| Formula | Theory | Depth of the thermodynamic transition level ε(+/−) [eV] | U value of the defect [eV] | Optical ionization energy E_opt [eV] |
|---|---|---|---|---|
| Sn in Al31Ga14In3N48 at +2% strain | r²SCAN (Freysoldt) | -0.230 | 0.545 | 1.03 |